First-principles data

According to SOGGA, TiAgZnIn (Cmm2, orthorhombic) has a unit cell volume (8 atoms) of 133.6 Å³. At the HSE06 level, BaTa6O16 (Amm2, orthorhombic) shows a unit cell volume (Z = 2) of 601.2 Å³. According to PBEsol, Ir4Mn (R-3m) (remark: not the ground state) has a unit cell volume (hexagonal axes) of 202.2 Å³ and a number of atoms in the cell of 15. At the PBEsol level, Au2CuSn (Fm-3m) shows a unit cell volume of 276.4 Å³ and a number of formula units Z of 4. According to r2SCAN+rVV10, PbSiN2 (I-42d) has a unit cell volume (16 atoms) of 215.3 Å³ and a volume per atom of 13.46 Å³. According to r2SCAN, BeCo2N2 (Pm) has a unit cell volume of 44.75 Å³ and a number of atoms in the cell of 5. According to r2SCAN+rVV10, WMo6 (Fmmm, orthorhombic) has a unit cell volume of 437.3 Å³ and a number of formula units Z of 4. According to MACE-MPA-0 (machine-learned potential), SrScInSnO6 (R3, rhombohedral) has a unit cell volume (hexagonal axes) of 411.6 Å³, a number of atoms in the cell of 30 and a volume per atom of 13.72 Å³. According to HSE06, Ag2Al2TeSe3 (C2, monoclinic) has a unit cell volume of 418.9 Å³ and a number of atoms in the cell of 16. According to r2SCAN, Li2CdO2 (P-3m1, trigonal) has a unit cell volume (5 atoms) of 50.50 Å³. At the r2SCAN+rVV10 level, W2Re4B3 (Ima2) shows a unit cell volume (Z = 4) of 420.1 Å³. At the PBEsol+D3(BJ) level, Be2CuGaSe4 (I-42m) shows a unit cell volume (Z = 2) of 298.8 Å³.